DFT results

CuNi3O6 (Cmmm) by r²SCAN => calculated density 6.13 g cm⁻³, formation energy with respect to competing phases 37 meV per atom, crystal binding energy relative to isolated atoms 4.42 eV/atom, Fermi-level density of states 0.16 per eV per atom
La2MgGeO6 (R-3, #148) by r2SCAN+rVV10 => calculated density 6.73 g cm⁻³, formation energy with respect to competing phases -49 meV per atom, crystal binding energy relative to isolated atoms 6.34 eV/atom